First-principles data

compound & space group & functional & result \\
\hline
gallium monoiodide & Cmcm, #63 & rev-vdW-DF2 & cell volume V (8 atoms) 258.2 Å³; volume per atom 32.28 Å³ \\
EuAuSiGe2 & Cmmm, #65 & PBE+U & unit cell volume (20 atoms) 439.2 Å³ \\
YPb3 & Pm-3m, #221 & PBEsol & volume of the conventional unit cell (Z = 1) 110.5 Å³ \\
Ir2Be2B & P4/nmm & r2SCAN & volume of the unit cell (10 atoms) 102.1 Å³; volume per atom 10.21 Å³ \\
HfVPt2 & Imma, #74 & AM05 & cell volume V 255.6 Å³; number of atoms in the cell 16 \\
Y5HgTe4 & I4/m, #87 & r2SCAN+rVV10 & unit cell volume (Z = 2) 580.2 Å³; volume per atom 29.01 Å³ \\
Sc2InN3 & P-3m1, #164 & revPBE & unit cell volume 73.64 Å³; number of atoms in the cell 6; volume per atom 12.27 Å³ \\
IrAsP & P21/c, #14 & r2SCAN & cell volume 197.5 Å³; number of atoms in the cell 12 \\